First-principles data

Compound  Symmetry  Theory  Result
YAu4Zn2Al  R-3m, No. 166  r2SCAN  energy above hull (E_hull) 55 meV per atom; cohesive energy 3.54 eV/atom; density of states at the Fermi level 0.31 per eV per atom; band value of the electronic specific heat coefficient 5.92 mJ/(mol K²); density ρ 11.88 g/cm³; E_form (SOC) -0.517 eV/atom
PdAu2Zn4  Cmmm  r2SCAN  energy above hull (E_hull) 46 meV per atom; cohesive energy 2.68 eV/atom; density of states at the Fermi level 0.31 per eV per atom; band value of the electronic specific heat coefficient 5.11 mJ/(mol K²); density ρ 11.13 g/cm³; E_form (SOC) -0.288 eV/atom
Sc4SeS3  Cmmm  r2SCAN  energy above hull (E_hull) 32 meV per atom; cohesive energy 5.48 eV/atom; density of states at the Fermi level 0.46 per eV per atom; band value of the electronic specific heat coefficient 8.72 mJ/(mol K²); density ρ 4.01 g/cm³
Ti13Bi3  Amm2, No. 38  r2SCAN  energy above hull (E_hull) 53 meV per atom; cohesive energy 4.32 eV/atom; density of states at the Fermi level 0.57 per eV per atom; band value of the electronic specific heat coefficient 21.4 mJ/(mol K²); density ρ 6.86 g/cm³; E_form (SOC) -0.068 eV/atom
Cu7Ag  C2/m, No. 12  r2SCAN  energy above hull (E_hull) 57 meV per atom; cohesive energy 3.71 eV/atom; density of states at the Fermi level 0.29 per eV per atom; band value of the electronic specific heat coefficient 5.44 mJ/(mol K²); density ρ 9.39 g/cm³
Mg2RhBi5  Cmcm  r²SCAN+rVV10  energy above hull (E_hull) 104 meV per atom; cohesive energy 2.89 eV/atom; density of states at the Fermi level 0.42 per eV per atom; band value of the electronic specific heat coefficient 7.92 mJ/(mol K²); density ρ 9.06 g/cm³; E_form (SOC) -0.092 eV/atom
MgHfZrPd  P4mm, No. 99  r2SCAN  energy above hull (E_hull) 0.0 meV per atom; cohesive energy 4.87 eV/atom; density of states at the Fermi level 0.52 per eV per atom; band value of the electronic specific heat coefficient 4.88 mJ/(mol K²); density ρ 8.34 g/cm³; E_form (SOC) -0.407 eV/atom
Ti4In  Immm, No. 71  r2SCAN  energy above hull (E_hull) 46 meV per atom; cohesive energy 4.34 eV/atom; density of states at the Fermi level 0.66 per eV per atom; band value of the electronic specific heat coefficient 7.85 mJ/(mol K²); density ρ 5.57 g/cm³
Ca3Ni2Sn2  Pbcm, No. 57  r2SCAN  energy above hull (E_hull) 11 meV per atom; cohesive energy 3.69 eV/atom; density of states at the Fermi level 0.42 per eV per atom; band value of the electronic specific heat coefficient 6.86 mJ/(mol K²); density ρ 4.84 g/cm³; E_form (SOC) -0.533 eV/atom
VGe2  I4/mcm, No. 140  r2SCAN  energy above hull (E_hull) 157 meV per atom; cohesive energy 4.21 eV/atom; density of states at the Fermi level 0.52 per eV per atom; band value of the electronic specific heat coefficient 3.66 mJ/(mol K²); density ρ 6.80 g/cm³
LiPtGa2  Fm-3m  r2SCAN  energy above hull (E_hull) 14 meV per atom; cohesive energy 3.89 eV/atom; density of states at the Fermi level 0.21 per eV per atom; band value of the electronic specific heat coefficient 2.04 mJ/(mol K²); density ρ 9.98 g/cm³; E_form (SOC) -0.643 eV/atom
KAu5  P6/mmm, No. 191  r2SCAN  energy above hull (E_hull) 0.0 meV per atom; cohesive energy 3.24 eV/atom; density of states at the Fermi level 0.22 per eV per atom; band value of the electronic specific heat coefficient 3.12 mJ/(mol K²); density ρ 13.25 g/cm³; E_form (SOC) -0.244 eV/atom
CeFe4As12  Im-3, No. 204  r2SCAN  energy above hull (E_hull) 0.0 meV per atom; cohesive energy 3.69 eV/atom; density of states at the Fermi level 0.07 per eV per atom; band value of the electronic specific heat coefficient 2.9 mJ/(mol K²); density ρ 7.42 g/cm³
Ti5Ir4Pt  P4/mmm, No. 123  r2SCAN  energy above hull (E_hull) 27 meV per atom; cohesive energy 6.70 eV/atom; density of states at the Fermi level 0.82 per eV per atom; band value of the electronic specific heat coefficient 19.3 mJ/(mol K²); density ρ 13.31 g/cm³; E_form (SOC) -0.932 eV/atom
AcRuOsSi2  I-4m2, No. 119  r2SCAN  energy above hull (E_hull) 0.0 meV per atom; cohesive energy 6.25 eV/atom; density of states at the Fermi level 0.32 per eV per atom; band value of the electronic specific heat coefficient 3.80 mJ/(mol K²); density ρ 10.03 g/cm³; E_form (SOC) -0.793 eV/atom
ordered Zr0.75Ti0.25  Imm2, No. 44  r2SCAN  energy above hull (E_hull) 61 meV per atom; cohesive energy 5.38 eV/atom; density of states at the Fermi level 0.93 per eV per atom; band value of the electronic specific heat coefficient 2.19 mJ/(mol K²); density ρ 6.07 g/cm³